Simulation summary

Q: What does r2SCAN give for BaMn3S4 [P2_1/m, monoclinic]?
A: The unit-cell volume (16 atoms) is 340.2 Å³.

Q: What does r²SCAN+rVV10 give for NaSrAcCl6 [P42nm]?
A: The unit cell volume (18 atoms) is 576.5 Å³.

Q: What does r2SCAN give for Ta6Nb5Rh [Immm, orthorhombic]?
A: The volume of the conventional unit cell (Z = 2) is 421.4 Å³.

Q: What does SevenNet-0 (machine-learned potential) give for Mg2Ga [C2/m, monoclinic]?
A: The conventional cell volume (Z = 4) is 250.6 Å³.

Task: estimate the r²SCAN+rVV10 result for Nb2CrCo [P4/mmm, tetragonal] (remark: doubtful: a missing or small moment may come from starting with too little spin, or none).
Answer: volume of the unit cell (Z = 1) 56.95 Å³

Task: estimate the PET-OMat-S (machine-learned potential) result for Si7Ge9 [P3m1].
Answer: unit cell volume 354.8 Å³ and number of atoms in the cell 16

Q: What does HSE06 give for PbGe5 [Cm]?
A: The volume of the conventional unit cell is 309.1 Å³, the number of formula units Z is 2 and the volume per atom is 25.76 Å³.

Q: What does PBE give for alpha-CsCl [Pm-3m, cubic]?
A: The unit-cell volume is 74.16 Å³ and the number of formula units Z is 1.

Q: What does r2SCAN give for Ti2VCo6Ge3 [I4/mmm, tetragonal]?
A: The cell volume V is 289.7 Å³ and the number of formula units Z is 2.

Task: estimate the r2SCAN result for Ba8Bi5Mg3O24 [Pm-3m, cubic].
Answer: volume of the conventional unit cell (40 atoms) 590.8 Å³

Task: estimate the PET-OMAD-S (machine-learned potential) result for TaW4Al6 [Amm2, orthorhombic].
Answer: cell volume V 335.2 Å³, number of atoms in the cell 22 and volume per atom 15.24 Å³

Q: What does rVV10 give for C10H6F6N2O2 [P-1]?
A: The volume of the conventional unit cell is 256.8 Å³, the number of formula units Z is 1 and the volume per atom is 9.877 Å³.

Task: estimate the r²SCAN+rVV10 result for KAgTcBr6 [P-31c, trigonal].
Answer: cell volume V 570.6 Å³ and number of formula units Z 2

Q: What does BEEF-vdW give for Cu2MnIn [Fm-3m]?
A: The unit cell volume is 247.7 Å³ and the number of atoms in the cell is 16.

Task: estimate the PET-OMAD-S (machine-learned potential) result for Y6ScGaN8 [C2/m, monoclinic].
Answer: volume of the conventional unit cell 425.9 Å³ and number of formula units Z 2

Task: estimate the Buckingham (force field) result for rutile (TiO2).
Answer: conventional cell volume 60.73 Å³ and number of atoms in the cell 6

Task: estimate the r2SCAN result for HgNbS2 [P-6m2, hexagonal].
Answer: unit cell volume (4 atoms) 88.40 Å³ and volume per atom 22.10 Å³

Q: What does PBEsol give for IrAg [R-3m, rhombohedral]?
A: The unit-cell volume (hexagonal axes) is 90.73 Å³ and the number of formula units Z is 3.

Q: What does PBEsol give for Bi2WO6 [Aea2, orthorhombic]?
A: The unit-cell volume is 493.7 Å³ and the number of formula units Z is 4.

Task: estimate the PBEsol result for Ba2SrCaAg [P4/mmm].
Answer: volume of the conventional unit cell (5 atoms) 242.5 Å³

Task: estimate the r2SCAN result for Cs4KClI4 [Immm, orthorhombic].
Answer: cell volume V 1069 Å³ and number of atoms in the cell 20

Q: What does r²SCAN+rVV10 give for CsTl3(CO3)Cl2 [Pm, monoclinic]?
A: The volume of the unit cell (10 atoms) is 241.7 Å³ and the volume per atom is 24.17 Å³.

Task: estimate the r2SCAN result for ordered Ge0.625Si0.375 [P-4m2, tetragonal].
Answer: conventional cell volume (8 atoms) 173.7 Å³ and volume per atom 21.71 Å³

Task: estimate the AM05 result for orthorhombic BaPbO3.
Answer: unit cell volume 317.1 Å³ and number of formula units Z 4